formula & space group & system & theory & remark & result & experiment \\
\hline
In₂TeSe₄ & No. 12 & temperature: 300, bands: hse06, carriers: electrons, doping: 19 & strained cells' levels (r²SCAN, without spin-orbit coupling) & - & electrons' deformation potential 2.4 eV & - \\
LaPa₇O₁₉ & No. 160 & - & DFT-r2SCAN & - & density 9.20 g/cm³; energy above competing phases 15 meV/atom; cohesive energy 7.66 eV/atom & - \\
Ta₄Ir₅Zn & No. 123 & - & DFT-PBEsol & - & density of states within about 0.2 eV of the Fermi level 0.712 states/eV per atom; shear modulus (Hill average) 109.8 GPa; Young's modulus (Hill average) 291.4 GPa; elastic constant C11 421.7 GPa; elastic constant C12 199.5 GPa; elastic constant C13 217.6 GPa & - \\
FeNi₅Pt & No. 44 & - & DFT-r2SCAN & - & density of states within about 0.4 eV of the Fermi level 0.963 states/eV per atom; spin polarisation near the Fermi level -68.76 %; largest spin moment on one atom 3.070 μB & - \\
EuCl₃ & No. 11 & - & r²SCAN+rVV10 & - & nearest neighbours (Eu–Cl) 2.86 Å & - \\
Sc2CuZn3 & Pmm2 & - & DFT-r2SCAN & - & states at the Fermi level per eV per atom of its element (Sc 3d) 0.90; states at the Fermi level per eV per atom of its element (Cu 3d) 0.086; states at the Fermi level per eV per atom of its element (Zn 3d) 0.011 & - \\
Li2HgMnCl6 & R3 & - & DFT-HSE06 & - & sizes of the largest moments within atomic spheres (Mn) 4.48 μB & - \\
BaFeF5 & C2/c & - & r²SCAN+U & - & energy above hull 36 meV/atom; density 4.52 g/cm³ & BaFeF5 (phase not stated): density 4.52 g/cm³ (tetragonal, calculated from X-ray cell, X-ray density) \\
C₁₁H₂₀As₂O₃ & No. 1 & - & rVV10 & doubtful & hole mass (harmonic mean over directions) 3.837 m_e & - \\
full-Heusler Co₂TiSi & - & - & DFT-r2SCAN & - & vibrational free energy (50 K) 47 meV/atom; vibrational free energy (100 K) 46 meV/atom; vibrational free energy (200 K) 36 meV/atom; vibrational free energy (298 K) 17 meV/atom; vibrational free energy (600 K) -83 meV/atom; vibrational free energy (1000 K) -272 meV/atom & - \\
W₃As₄Se₁₂ & No. 157 & - & optB86b-vdW & - & density 6.53 g/cm³; energy above competing phases 102 meV/atom & - \\
ScMg₁₅ & No. 187 & - & DFT-r2SCAN & - & formation energy 0.0 eV per atom & - \\